DFT (PBEsol) run on BaAuGe3 in I4mm finished: volume of the unit cell = 220.5 Å³, number of atoms in the cell = 10
DFT (r2SCAN) run on LiRhF4 in Cmmm finished: volume of the conventional unit cell (12 atoms) = 133.6 Å³
DFT (r2SCAN) run on tetragonal BaBiPb2 in I4/mmm, #139 finished: volume of the unit cell = 564.8 Å³, number of atoms in the cell = 16
DFT (r2SCAN) run on BaAgF6 in C2/m finished: cell volume V = 236.9 Å³, number of formula units Z = 2
DFT (r2SCAN) run on hexagonal AsTe3Zr4 in P-6m2, #187 finished: cell volume V (8 atoms) = 186.8 Å³
r²SCAN+rVV10 run on tetragonal CdCuO2 in P4/nmm, #129 finished: volume of the unit cell (8 atoms) = 99.71 Å³
DFT (r2SCAN) run on tetragonal CuHfScZn in P4mm, #99 finished: cell volume V (Z = 1) = 69.92 Å³, volume per atom = 17.48 Å³
r²SCAN+U run on rhombohedral B2CuFeO6 in R-3, #148 finished: unit cell volume (hexagonal axes) = 262.5 Å³, number of atoms in the cell = 30, volume per atom = 8.750 Å³
DFT (r2SCAN) run on triclinic KNa3O28Si8Ta4 in P1, #1 finished: conventional cell volume = 601.9 Å³, number of atoms in the cell = 44
MACE-MPA-0 (machine-learned potential) run on trigonal CdSe2Zn in P3m1, #156 finished: cell volume V = 107.5 Å³, number of formula units Z = 1
r²SCAN+D3(BJ) run on orthorhombic IPZn in Cmcm, #63 finished: conventional cell volume = 321.2 Å³, number of formula units Z = 4
vdW-DF2 run on NiAs-type NbS in P63/mmc (remark: doubtful: it relaxed to a cell whose proportions differ from the given one's by over 8%) finished: unit cell volume (Z = 2) = 70.16 Å³
DFT (PBEsol) run on tetragonal indium vanadate in I41/amd, #141 finished: volume of the unit cell = 292.8 Å³, number of formula units Z = 4
DFT (PBEsol) run on orthorhombic Ge3La2Li2 in Cmcm, #63 finished: unit cell volume = 587.4 Å³, number of atoms in the cell = 28
DFT (r2SCAN) run on hexagonal AlF6LiRb2 in P63mc, #186 finished: volume of the unit cell (Z = 2) = 270.8 Å³
r²SCAN+SOC run on MoHfTaC3 in Imm2 finished: volume of the unit cell = 134.8 Å³, number of atoms in the cell = 12
DFT (r2SCAN) run on PaRu3H in Pm-3m finished: volume of the unit cell = 66.60 Å³, number of formula units Z = 1
DFT (r2SCAN) run on RbK2TmV2O8 in P-3m1 finished: unit cell volume (Z = 1) = 228.5 Å³
DFT (r2SCAN) run on trigonal Al5CsIr8Pt4Sc9Te2 in P3m1, #156 finished: volume of the conventional unit cell (Z = 1) = 549.8 Å³
DFT (PBE) run on omeiite (As2Os) in Pnnm, #58 finished: unit-cell volume = 104.5 Å³, number of atoms in the cell = 6
MACE-MPA-0 (machine-learned potential) run on orthorhombic MgO5Sn2 in Cmcm, #63 finished: volume of the unit cell (Z = 4) = 428.5 Å³, volume per atom = 13.39 Å³
r²SCAN+D4 run on BaSr5SSe3Te2 in Cm finished: unit cell volume = 795.9 Å³, number of atoms in the cell = 24, volume per atom = 33.16 Å³
DFT (PBE) run on rhombohedral C2NbTa in R-3m, #166 finished: volume of the conventional unit cell (hexagonal axes) = 135.0 Å³, number of atoms in the cell = 12, volume per atom = 11.25 Å³
r²SCAN+rVV10 run on orthorhombic Be2CN3Rb in Amm2, #38 finished: volume of the unit cell (Z = 2) = 198.9 Å³
DFT (r2SCAN) run on Pt7Ag6 in R-3m finished: unit cell volume (hexagonal axes, Z = 3) = 665.3 Å³
r²SCAN+D3(BJ) run on monoclinic MoNbReS6 in Cm, #8 finished: volume of the unit cell (18 atoms) = 326.0 Å³
DFT (r2SCAN) run on monoclinic Cs2PdTe2 in C2/m, #12 finished: unit cell volume (10 atoms) = 391.1 Å³
vdW-DF3-opt2 run on hexagonal AlBaPt in P63/mmc, #194 finished: unit-cell volume (6 atoms) = 160.7 Å³
DFT (LDA) run on rhombohedral magnesium germanium nitride in R3m, #160 finished: cell volume (hexagonal axes) = 139.4 Å³, number of formula units Z = 3
r²SCAN+D4 run on triclinic C2Cl4N2 in P-1, #2 finished: volume of the unit cell (Z = 1) = 159.9 Å³, volume per atom = 19.99 Å³
DFT (PBE) run on ZrVN2 in Pmm2 finished: unit cell volume (4 atoms) = 42.37 Å³
DFT (r2SCAN) run on trigonal LaLi2NaSb2 in P-3m1, #164 finished: conventional cell volume = 147.7 Å³, number of atoms in the cell = 6